Computed values

hexagonal InGaS3 in P6_1, -4.5% uniaxial strain along [0001]; PET-OMat-S (machine-learned potential); strain-induced change in total energy: 7.065 meV/atom; uniaxial stress (+ tensile, − compressive): -2.057 GPa
tetragonal copper zinc tin sulphide in I-4, -3% uniaxial strain along [001]; r²SCAN; strain-induced change in total energy: 2.920 meV/atom; uniaxial stress (+ tensile, − compressive): -1.527 GPa
cubic Nb3CrC4 in Pm-3m, +2% biaxial strain in the (001) plane; PET-OMat-S (machine-learned potential); strain-induced change in total energy: 16.06 meV/atom; avg. in-plane stress (+ = tension): 11.07 GPa
rhombohedral CsAcSeTe in R3m, -1.6% uniaxial strain along [0001]; r²SCAN+D3(BJ)-ATM; strain-induced change in total energy: 1.185 meV/atom; uniaxial stress (+ tensile, − compressive): -0.558 GPa
orthorhombic LaLuCo2Si2 in Imma, +2.4% uniaxial strain along [100]; PET-OMat-S (machine-learned potential) (remark: doubtful: it relaxed to a cell whose proportions differ from the given one's by over 8%); strain-induced change in total energy: 3.853 meV/atom; uniaxial stress (+ tensile, − compressive): 2.445 GPa
rhombohedral sodium trichloride in R-3m, +0.5% uniaxial strain along [1-100]; PET-OMat-S (machine-learned potential); strain-induced change in total energy: 0.007 meV/atom; uniaxial stress (+ tensile, − compressive): 0.021 GPa
2H-barium nickel trioxide in P6_3/mmc, +0.75% biaxial strain in the (10-10) plane; MACE-MPA-0 (machine-learned potential); strain-induced change in total energy: 1.058 meV/atom; avg. in-plane stress (+ = tension): 1.650 GPa
tetragonal aluminium antimonide in P4_2/mnm, -0.5% uniaxial strain along [110]; r²SCAN; strain-induced change in total energy: 0.124 meV/atom; uniaxial stress (+ tensile, − compressive): -0.255 GPa